DFT results

Task: estimate the PET-OMat-S (machine-learned potential) result for Cs3Rb3Zn2HgTe3 (Imm2).
Answer: volume of the conventional unit cell 1063 Å³ and number of formula units Z 2

Task: estimate the LDA result for Al3PAs2 (Immm).
Answer: volume of the unit cell 204.3 Å³ and number of atoms in the cell 12

Q: What does r2SCAN give for Ca3Ni4Ga4 (I-43m)?
A: The unit cell volume (22 atoms) is 393.1 Å³.

Task: estimate the r2SCAN result for Zr4Tl2C2N (P-3m1).
Answer: cell volume V 150.7 Å³ and number of atoms in the cell 9

Q: What does r2SCAN+rVV10 give for CsRbGd2S4 (P-6m2)?
A: The unit cell volume is 227.0 Å³ and the number of atoms in the cell is 8.

Q: What does HSE06 give for MgCd2Zn3S6 (P3m1)?
A: The unit-cell volume (12 atoms) is 265.7 Å³.

Q: What does AM05 give for cubic Laves phase SrPd2?
A: The volume of the unit cell (24 atoms) is 467.6 Å³.

Task: estimate the r2SCAN result for CeMg2C2 (P-3m1).
Answer: volume of the unit cell (5 atoms) 75.00 Å³ and volume per atom 15.00 Å³

Q: What does PBEsol give for Pt2Ni2GeSi3 (Pm)?
A: The volume of the conventional unit cell is 111.1 Å³ and the number of atoms in the cell is 8.

Q: What does LDA give for AgTeF6 (Fm-3m)?
A: The unit cell volume (32 atoms) is 608.3 Å³.

Task: estimate the rev-vdW-DF2 result for 2H-TaS2 (P63/mmc).
Answer: volume of the unit cell 113.6 Å³ and number of formula units Z 2

Q: What does PBEsol give for CdZn2SSe2 (Cm)?
A: The cell volume V (12 atoms) is 275.5 Å³.

Q: What does PET-MAD (a learned potential that was trained on r2SCAN), at its own relaxed structure and not DFT's give for K2O2 (Cmce)?
A: The cell volume V (16 atoms) is 298.9 Å³.

Task: estimate the r2SCAN+rVV10 result for Au3Sn2Bi3 (Cmcm).
Answer: volume of the conventional unit cell (32 atoms) 800.0 Å³

Q: What does MACE-MPA-0 (machine-learned potential) give for InGa2AlAs4 (P-42m)?
A: The conventional cell volume is 201.0 Å³, the number of formula units Z is 1 and the volume per atom is 25.13 Å³.

Q: What does r2SCAN+rVV10 give for Ru2GeGa (P4/mmm)?
A: The cell volume V is 53.56 Å³ and the number of atoms in the cell is 4.